DFT results

formula; symmetry; system; method; remark; highest zone-center phonon frequency [cm⁻¹]
C2H6N4Se2; P21/c; at 4.5 GPa; PET-MAD-S 1.6+D3(BJ) (machine-learned potential); "doubtful: it relaxed to a cell whose proportions differ from the given one's by over 8%; without LO-TO splitting"; 3311